First-principles data

Compound, Space group, Functional, Result
Ni5Pd3Ag2Cu2In4, Cm, r²SCAN, cell volume (Z = 2) 466.6 Å³
RbYIn2Br6, R3, r²SCAN, unit cell volume (hexagonal axes) 1184 Å³; number of atoms in the cell 30